Simulation summary

At the r²SCAN on a learned potential's paths level, S migration by the vacancy mechanism in alpha-MnS (Fm-3m) (charge: -2, path: the easiest) shows an activation energy for migration of 1.46 eV.
According to r²SCAN, Na4CdTeO6 (C2) has an n-type DOS effective mass of 0.38 mₑ, an electron effective density of states (Nc) at 300 K of 6e+18 per cm³, an energy separation between the two lowest conduction bands of 3.59 eV, an effective hole mass of 10 mₑ, a mdh* of 18 mₑ and an effective density of states for holes at T = 300 K of 1.9e+21 per cm³.
At the r²SCAN level, the (010) surface of K2LiInAs2 (Cmce) shows a surface ionisation energy of 2.0 eV.
According to r²SCAN, In7Ga4 (P-6m2) has an electronic density of states at the Fermi level N(EF) of 0.40 per eV per atom.
According to r²SCAN+rVV10, C8H8BrNO (P-1) has a nearest-neighbour bond length d(H–O) of 0.99 Å, a nearest-neighbour bond length d(C–H) of 1.08 Å, a nearest-neighbour bond length d(C–N) of 1.29 Å, a NN C–C separation of 1.39 Å and a nearest-neighbour bond length d(C–Br) of 1.90 Å.
According to r²SCAN with HSE06 band edges, a native oxygen interstitial in Ba2Sc2(B2O5)(BO3)2 (C2/c) (at the chemical potential limit most favorable to the defect) (remark: further charges may be stable) has a ΔEf(q = 0) with the Fermi energy at the VBM of 2.43 eV, a ΔEf(q = -1) with the Fermi energy at the VBM of 5.07 eV and a ΔEf(q = -2) with the Fermi energy at the VBM of 6.97 eV.
According to HISS, Nb2Te (P4/nmm) has a DOS near EF (about ±0.4 eV) of 0.515 states/eV per atom.
According to r²SCAN, YIr2P (I4_1/amd) has an average volume per atom of 17 Å^3/atom.